Simulation summary

Q: What does r2SCAN meta-GGA give for Hf$_2$TiMoSi$_2$ in P2$_1$/m?
A: The cell volume (12 atoms) is 201.2 Å³ and the volume per atom is 16.77 Å³.

Task: estimate the GGA-PBE result for RbGd$_2$CuO$_5$ in P4/mbm.
Answer: cell volume (Z = 2) 252.5 Å³

Q: What does HSE06 hybrid DFT give for CaBe$_2$Se$_3$ in Cc?
A: The cell volume is 495.4 Å³, the number of formula units Z is 4 and the volume per atom is 20.64 Å³.

Q: What does r2SCAN+U give for Cr$_2$SbO$_6$ in P4$_2$/mnm?
A: The cell volume is 185.8 Å³, the number of formula units Z is 2 and the volume per atom is 10.32 Å³.

Q: What does GGA-PBE give for ScInCd$_2$Al$_2$O$_8$ in Pm?
A: The cell volume (Z = 1) is 173.6 Å³.

Task: estimate the r2SCAN meta-GGA result for mullite-type Bi$_2$Al$_4$O$_9$.
Answer: cell volume 358.2 Å³ and number of formula units Z 2

Task: estimate the r2SCAN meta-GGA result for Zn$_4$OS$_3$ in P-43m.
Answer: cell volume 138.8 Å³ and number of formula units Z 1

Q: What does r2SCAN meta-GGA give for Ba2SrSO6 in Fm-3m?
A: The cell volume is 548.9 Å³ and the number of atoms in the cell is 40.

Q: What does r2SCAN meta-GGA give for YMgHg2 in Fm-3m?
A: The cell volume is 362.4 Å³ and the number of atoms in the cell is 16.

Task: estimate the GGA-PBEsol result for spinel FeIn$_2$S$_4$.
Answer: cell volume (56 atoms) 1158 Å³ and volume per atom 20.67 Å³

Task: estimate the HSE06 hybrid DFT result for SnGe$_5$C$_2$ in R3m.
Answer: cell volume (hexagonal axes) 446.4 Å³, number of atoms in the cell 24 and volume per atom 18.60 Å³

Task: estimate the r2SCAN meta-GGA result for BaPdIn2Si in I4mm.
Answer: cell volume (Z = 2) 244.4 Å³